Computed values

r2SCAN+U predicts that Ce2HCl3 (space group C2/m) has a theoretical band gap of 0.14 eV.
r²SCAN gives CdPb2HgSTe3 (space group Pm) a theoretical band gap of 0.88 eV.
HSE06 predicts that ZnHg2Cs2Te4 (space group Ibam) has a theoretical band gap of 1.89 eV.
HSE06 predicts that CoVGe (space group Pnma) has a theoretical band gap of 0.38 eV.
HSE06 predicts that Sr2P2Se6 (space group P21/c) has a theoretical band gap of 3.20 eV.
r²SCAN gives HfTi2NiIr2Al3 (space group Amm2) a theoretical band gap of 0.00 eV.
HSE06 predicts that RuRh2Ba3O9 (space group R3m) has a theoretical band gap of 1.40 eV.
HSE06 gives yttrium oxyselenide (Y2O2Se) (space group P-3m1) a theoretical band gap of 3.20 eV.
PBEsol gives ordered In0.5Ga0.5P0.5Sb0.5 (space group Cm) a theoretical band gap of 0.00 eV.
r2SCAN0 gives Ag2InYBa2S2Se4 (space group C2/m) (-0.75% uniaxial strain along [100]) a theoretical band gap of 2.29 eV.
LDA gives AlSc2YO6 (space group R3) a theoretical band gap of 4.25 eV.
HISS predicts that Co6USc3Ge2 (space group P3m1) (+2% biaxial strain in the (0001) plane) has a theoretical band gap of 0.00 eV.
HSE06 predicts that Pr5O10Te2Br3 (space group C2/m) (remark: 4f levels left out) has a theoretical band gap of 4.71 eV.
PBEsol predicts that Nb3W4Mo4 (space group C2/m) has a theoretical band gap of 0.00 eV.
GW (G0W0 from r2SCAN) gives zinc-blende InP (space group F-43m) a theoretical band gap of 1.34 eV. Experimentally, it has a band gap of 1.35 eV (300 K).
HSE06 predicts that C22H16Ag4N14O12 (space group P-1) has a theoretical band gap of 3.78 eV.
HSE06 predicts that PdRh (space group P3m1) has a theoretical band gap of 0.00 eV.
r²SCAN gives SnMg14Sb (space group P-6m2) a theoretical band gap of 0.00 eV.
HSEsol gives ordered HgBeSe0.5Te1.5 (space group P3m1) (+0.8% biaxial strain in the (10-10) plane) a theoretical band gap of 0.26 eV.
HSE06 gives MnK2CsBr5 (space group I4/mcm) a theoretical band gap of 4.81 eV.
r²SCAN gives VBiBaO5 (space group P-1) a theoretical band gap of 3.29 eV.
HSEsol predicts that ZnRh4Sc2Ge (space group R-3m) has a theoretical band gap of 0.00 eV.
HSE06 gives AlV5 (space group Cmmm) (on the lattice of Nb5Al) a theoretical band gap of 0.00 eV.
rMS-RPBEl predicts that AgAl (space group Pm) has a theoretical band gap of 0.00 eV.